* Hg2P3Cl (C2/c), gap: own, wavelength: 1550, thickness: 500: r2SCAN with independent particles and r2SCAN+rVV10's gap spread in the absorption edge across light polarizations 0.02 eV, α(1550 nm) 0.00 per μm, photovoltaic efficiency limit for an absorber thickness of 500 nm 16.1 %, IPA optical dielectric constant 10.45